Simulation summary

1. MgTi2O2(PO4)2 (space group P21/c), Nb on Ti's site: r2SCAN with HSE06 band edges (remark: further charges may be stable) ZPL position for hole capture by a center of charge 0 4.00 eV
2. Cu3 Ni1 (space group No. 221), Mg at infinite dilution: r2SCAN meta-GGA (remark: it replaces Cu) heat of solution ΔH_sol at the solubility limit 0.20 eV, volume change 4.6 Å³ per solute atom
3. Ge4 Nb3 Ti3 (space group No. 38): r2SCAN meta-GGA ρλ figure of merit along the worst transport axis 28.2 ×10⁻¹⁶ Ω m²
4. Sn4O7 (space group P42/m), gap: G0W0, wavelength: 589, thickness: 500: r2SCAN with independent particles and G0W0's gap, at 589 nm sub-direct-gap refractive index n(589 nm) 2.22, Δn at 589 nm (for hν < direct E_g) 0.258
5. Li2SrGeSe4 (space group I-42m): r2SCAN meta-GGA absolute value of eQV_zz/h at the strontium nucleus 7.02 MHz, highest-frequency Sr NQR line 1.17 MHz, principal EFG component V_zz at the Ge site 0.55 ×10²¹ V/m², η of the EFG at Ge 0.00, absolute value of eQV_zz/h at the germanium nucleus 2.61 MHz, highest-frequency Ge NQR line 0.435 MHz
6. Pnma Li3PO4(100) on 4H SiC(10-10): r2SCAN+rVV10 with HSE06 band edges ΔE_v (Li₃PO₄ relative to SiC) -3.11 eV, ΔE_c (Li₃PO₄ relative to SiC) 1.71 eV
7. Pd6 Pt1 W1 (space group No. 38): r2SCAN meta-GGA DOS(E_F) (with SOC) 0.67 per eV per atom
8. Ba1 Ca1 O6 Ti2 (space group No. 38), +3% biaxial strain parallel to (010): DFT (PBEsol) (remark: doubtful) harmonic mean of the directional hole effective masses 1.509 mₑ